Computed values

DFT-r2SCAN gives TmAgSe2 [P212121] an electronic contribution to the dielectric constant of 7.65, an ionic permittivity of 8.72, an optical index n of 2.77, a refractive index anisotropy (Δn) of 0.127, an optical reflectivity at photon energies below Eg of 0.220 and an electronic polarisability of 15.9 Å³ per formula unit.
r2SCAN and r2SCAN+rVV10 predicts that rhombohedral Cs2B12Br12 [R-3, no. 148] has an electronic contribution to the dielectric constant of 3.18, an ionic permittivity of 1.03, an optical index n of 1.78, a refractive index anisotropy (Δn) of 0.024, an optical reflectivity at photon energies below Eg of 0.079 and an electronic polarisability of 62.2 Å³ per formula unit.
DFT-r2SCAN gives triclinic ZnSnP2O7 [P-1, no. 2] an electronic contribution to the dielectric constant of 3.04, an ionic permittivity of 4.90, an optical index n of 1.74, a refractive index anisotropy (Δn) of 0.060, an optical reflectivity at photon energies below Eg of 0.073 and an electronic polarisability of 14.8 Å³ per formula unit.
DFT-HSE06 predicts that Mg2InWO6 [P1] has an electronic contribution to the dielectric constant of 4.26, an optical index n of 2.06, a refractive index anisotropy (Δn) of 0.048, an optical reflectivity at photon energies below Eg of 0.120 and an electronic polarisability of 13.9 Å³ per formula unit.
DFT-r2SCAN gives melilite-type Ba2ZnGe2OS6 an electronic contribution to the dielectric constant of 4.42, an ionic permittivity of 3.96, an optical index n of 2.10, a refractive index anisotropy (Δn) of 0.042, an optical reflectivity at photon energies below Eg of 0.126 and an electronic polarisability of 38.3 Å³ per formula unit.
DFT-HSE06 gives Nd4MnOSe6 [P63mc] an electronic contribution to the dielectric constant of 7.62, an optical index n of 2.76, a refractive index anisotropy (Δn) of 0.042, an optical reflectivity at photon energies below Eg of 0.219 and an electronic polarisability of 46.7 Å³ per formula unit.
r2SCAN and r2SCAN+rVV10 predicts that tetragonal TmOI [P4/nmm, no. 129] has an electronic contribution to the dielectric constant of 4.50, an ionic permittivity of 7.65, an optical index n of 2.12, a refractive index anisotropy (Δn) of 0.182, an optical reflectivity at photon energies below Eg of 0.129 and an electronic polarisability of 8.73 Å³ per formula unit.
HSE06, on the structure from r2SCAN+U gives monoclinic LaGdCuTiO6 [Pc, no. 7] an electronic contribution to the dielectric constant of 4.97.
r2SCAN+U and HSE06 gives gamma-Fe2WO6 an electronic contribution to the dielectric constant of 6.13, an ionic permittivity of 34.1, an optical index n of 2.48, a refractive index anisotropy (Δn) of 0.112, an optical reflectivity at photon energies below Eg of 0.180 and an electronic polarisability of 14.4 Å³ per formula unit.
r2SCAN+U and HSE06 predicts that CaV4O8 [C2/m] (remark: has imaginary modes) has an electronic contribution to the dielectric constant of 4.54, an optical index n of 2.13, a refractive index anisotropy (Δn) of 0.714, an optical reflectivity at photon energies below Eg of 0.131, an electronic polarisability of 21.3 Å³ per formula unit and a wavenumber of the highest-lying longitudinal polar phonon of 764 cm-1.
DFT-HSE06 gives LiLa4CoO8 [Cmmm] an electronic contribution to the dielectric constant of 4.65, an optical index n of 2.16, a refractive index anisotropy (Δn) of 0.026, an optical reflectivity at photon energies below Eg of 0.134 and an electronic polarisability of 23.9 Å³ per formula unit.
DFT-r2SCAN predicts that tetragonal Al2CS [P-4m2, no. 115] has an electronic contribution to the dielectric constant of 6.27, an ionic permittivity of 3.66, an optical index n of 2.50, a refractive index anisotropy (Δn) of 0.052, an optical reflectivity at photon energies below Eg of 0.184 and an electronic polarisability of 9.25 Å³ per formula unit.